{"formula": "Ca2Co(BO3)2", "sg": "C2/m", "xc": "r²SCAN+U", "⟨μ_spin(Co)⟩ including induced moments [μB]": 3}
{"formula": "Nb4VSn2", "sg": "R-3m", "xc": "r²SCAN", "⟨μ_spin(V)⟩ including induced moments [μB]": 1.29}
{"formula": "CoSb2O3Br2", "sg": "P-1", "xc": "r²SCAN+U+rVV10", "⟨μ_spin(Co)⟩ including induced moments [μB]": 3}
{"formula": "CaTcCl6", "sg": "C2/m", "xc": "r²SCAN+rVV10", "⟨μ_spin(Tc)⟩ including induced moments [μB]": 3}
{"formula": "YCrO3", "sg": "R-3c", "xc": "r²SCAN", "⟨μ_spin(Cr)⟩ including induced moments [μB]": 2.93}
{"formula": "Na2Gd2MgSi4O12F2", "sg": "P21/c", "xc": "r²SCAN", "⟨μ_spin(Gd)⟩ including induced moments [μB]": 7}
{"formula": "HfMoMn4", "sg": "F-43m", "xc": "r²SCAN", "⟨μ_spin(Mn)⟩ including induced moments [μB]": 2.65}
{"formula": "ZnAuF6", "sg": "R-3", "xc": "r²SCAN", "⟨μ_spin(Au)⟩ including induced moments [μB]": 1}
{"formula": "VAlB4", "sg": "P6/mmm", "xc": "r²SCAN", "remark": "The state that began with all its spins parallel has lost its moments, and lies 20 meV per spin above this order in r2SCAN, which is far less than parallel spins do in the model. So its spins don't follow the model, and none of these values can be relied on", "⟨μ_spin(V)⟩ including induced moments [μB]": 0.60}
{"formula": "CrGeS3", "sg": "P21/m", "xc": "r²SCAN", "⟨μ_spin(Cr)⟩ including induced moments [μB]": 2.79}
{"formula": "KTl2WF6", "sg": "P21/c", "xc": "r²SCAN+U", "⟨μ_spin(W)⟩ including induced moments [μB]": 3}
{"formula": "Sr3Fe2RhO9", "sg": "P4/mmm", "xc": "r²SCAN", "⟨μ_spin(Fe)⟩ including induced moments [μB]": 4.82}
{"formula": "BeMnGa4Se8", "sg": "P-4", "xc": "r²SCAN", "⟨μ_spin(Mn)⟩ including induced moments [μB]": 5}
{"formula": "CsMnTe2", "sg": "C2/m", "xc": "r²SCAN", "⟨μ_spin(Mn)⟩ including induced moments [μB]": 3.86}
{"formula": "Li6CrI8", "sg": "I4/mmm", "xc": "r²SCAN+U+rVV10", "⟨μ_spin(Cr)⟩ including induced moments [μB]": 4}
{"formula": "Mg2CoCr3S8", "sg": "R-3m", "xc": "r²SCAN", "⟨μ_spin(Cr)⟩ including induced moments [μB]": 3}